{"compound": "Ba2SrAg6", "space_group": "P6/mmm", "method": "r2SCAN", "Fermi-level density of states [per eV per atom]": 0.34}
{"compound": "Y2AgGa3", "space_group": "P3m1", "method": "r2SCAN", "Fermi-level density of states [per eV per atom]": 0.21}
{"compound": "HfCo5P2", "space_group": "Immm", "method": "r2SCAN", "Fermi-level density of states [per eV per atom]": 0.50}
{"compound": "NbPd2Pt2", "space_group": "C2/m", "method": "r2SCAN", "Fermi-level density of states [per eV per atom]": 0.71}
{"compound": "La2Au5Al5", "space_group": "Pmmm", "method": "r2SCAN", "Fermi-level density of states [per eV per atom]": 0.32}
{"compound": "LaIr2In7", "space_group": "I4/mmm", "method": "r2SCAN", "Fermi-level density of states [per eV per atom]": 0.52}
{"compound": "Zr4SiAs", "space_group": "P4/mcc", "method": "r2SCAN", "Fermi-level density of states [per eV per atom]": 0.33}
{"compound": "CaRhGaGe2", "space_group": "I-4m2", "method": "r2SCAN", "Fermi-level density of states [per eV per atom]": 0.31}